Calculated properties

At the r2SCAN level, LaSb2O6 [P-31m, No. 162] shows a formation energy of -2.1 eV/atom. According to HSE06, interstitial H in InGaO3 [R-3] has a (+/0) donor level above the valence band of 3.40 eV and a (+/0) donor level below the conduction band of 0.02 eV. At the r2SCAN level, SrRuF6 [P-1] shows an elastic stiffness constant C44 of 29.9 GPa, an elastic stiffness constant C55 of 33.9 GPa, an elastic stiffness constant C66 of 25.0 GPa, an elastic stiffness constant C14 of 3.6 GPa, an elastic stiffness constant C15 of 2.9 GPa and an elastic stiffness constant C16 of 0.7 GPa. At the r²SCAN+rVV10 with HSE06 band edges level, hexagonal GdInO3(10-10) on top of tetragonal HfSiO4(100) (remark: 4f levels left out) shows a valence band step from HfSiO4 to GdInO3 of 0.802 eV and a conduction band step from HfSiO4 to GdInO3 of -2.95 eV. According to r²SCAN+rVV10, C8H16N2O12Se2V2 [P-1, No. 2] has a C 2p orbital occupancy per atom of 2.5, a centroid of the occupied C 2p PDOS (E_VBM = 0) of -6.82 eV, an O 2p orbital occupancy per atom of 4.7, a centroid of the occupied O 2p PDOS (E_VBM = 0) of -4.45 eV, a Se 4p orbital occupancy per atom of 2.0 and a centroid of the occupied Se 4p PDOS (E_VBM = 0) of -6.43 eV. At the r2SCAN level, ZnLaAsN [R3m, No. 160] shows an Im ε_inter at ħω = 0.5 eV of 26, an Im ε_inter at ħω = 0.75 eV of 19, an Im ε_inter at ħω = 1 eV of 7.6, an Im ε_inter at ħω = 1.25 eV of 8.7, an Im ε_inter at ħω = 1.5 eV of 11 and an Im ε_inter at ħω = 2 eV of 3.3. According to PET-OMAD-S (machine-learned potential), AlScBeSe4 [I-4, No. 82] has an elastic stiffness constant C44 of 22.86 GPa, a Hill-averaged Poisson ratio of 0.340, an isotropic aggregate VP of 3.829 km/s, a transverse acoustic velocity vT in polycrystalline form of 1.885 km/s and a Debye temperature ΘD from the average sound velocity of 218.6 K. At the r²SCAN+rVV10 with HSE06 band edges level, a hydrogen interstitial defect (H_i) in BiSr4I5 [C2/m, No. 12] (in the growth regime where the defect forms most readily) (remark: further charges may be stable) shows a ΔHf (EF = E_VBM + Eg/2) of 1.17 eV. According to r2SCAN, Sc6Cu5Ge [Immm] has an elastic stiffness constant C11 of 166 GPa, an elastic stiffness constant C12 of 75.3 GPa, an elastic stiffness constant C13 of 50.8 GPa, an elastic stiffness constant C22 of 142 GPa, an elastic stiffness constant C23 of 71.4 GPa and an elastic stiffness constant C33 of 155 GPa. According to Boltzmann equation in r²SCAN, HfBa2O4 [I4/mmm, No. 139] has a relative coherence contribution to the lattice thermal conductivity at 300 K (BTE, r2SCAN) of 6.35 %, an anisotropy factor κ_lat(max)/κ_lat(min) at T = 300 K from the BTE with the r2SCAN meta-GGA of 1.41, a minimum principal component of κph(300 K) from the BTE at the r²SCAN level of 3.56 W/m·K, a mean relative phonon linewidth at 300 K (r2SCAN) of 3.1 % and a r2SCAN direction-averaged lattice thermal conductivity κL at 300 K of 4.52 W/m·K. At the HSE06 level, interstitial Li in V2O3(SeO3)2 [P21/c] (remark: further charges may be stable) shows a (+/0) donor level above the valence band of 2.21 eV and a (+/0) donor level below the conduction band of 1.09 eV. At the r²SCAN+U+rVV10 level, TiOBr (titanium oxybromide) [Pmmn, No. 59] shows an AFM–PM transition temperature TN of 11 K, a molecular-field ordering temperature of 42 K and a paramagnetic Curie–Weiss temperature of -23 K.